Computed values

Within r²SCAN+rVV10, the hexagonal ZnO(10-10)/monoclinic BaBiO3(20-1) interface is found to have a work of interfacial separation of 1.45 J/m^2, a shortest nearest-neighbor distance across the interface of 1.92 Å and an interfacial dipole of 1.95 eV.
Ca(001) deposited on C-terminated Ti3AlC(001) was studied in r²SCAN+rVV10, where its work of separation (WoS) equals 1.64 J/m^2, its work of adhesion (limited to the metal's work of cohesion) equals 1.10 J/m^2, its wetting angle equals 0 deg and its vertical distance across the interface equals 2.31 Å.